Calculated properties

ScZrN2 (P4/mmm), spin-orbit: if heavy by r2SCAN -> ω_log (r2SCAN, with any SOC correction) 40.9 meV, clean-limit λ_L (r2SCAN, SOC-corrected where applicable) 35 nm, intrinsic coherence length ξ_0 (r²SCAN, SOC-corrected where applicable) 939 nm, spread of the SC gap Δ(k) over the FS (r2SCAN, incl. any SOC correction) 156 %, λ_ep⟨(ħω)²⟩ in r²SCAN, including any correction for spin–orbit coupling 949 meV²